Ti6Nb3Fe2Co [No. 65]; PET-OMat-S (machine-learned potential); volume of the conventional unit cell (Z = 2) 368.5 Å³